Simulation summary

Crystal & Space group & Functional & Result \\
\hline
SnCdO2 & I4mm & PBE+D3(BJ) & cell volume 149.8 Å³; number of atoms in the cell 8 \\
Li2CuCoO4 & P2/m, no. 10 & r2SCAN+U & cell volume (Z = 1) 66.32 Å³ \\
GeSiO4 & P63mc, no. 186 & rigid-ion Morse (force field) & cell volume 226.4 Å³; number of formula units Z 2 \\
La2Au2Cu & C2/m & PET-MAD-S 1.6 (machine-learned potential) & cell volume (Z = 4) 484.3 Å³ \\
BAlNP & R3m, no. 160 & PET-MAD-S 1.6 (machine-learned potential) & cell volume (hexagonal axes, Z = 3) 137.4 Å³ \\
FrPbBi & Imm2, no. 44 & PBEsol & cell volume 492.0 Å³; number of atoms in the cell 12; volume per atom 41.00 Å³ \\
HfMoC2 & R-3m, no. 166 & r2SCAN & cell volume (hexagonal axes, 12 atoms) 135.1 Å³ \\
SrLuScO4 & Cmc21, no. 36 & r2SCAN & cell volume (Z = 4) 373.0 Å³ \\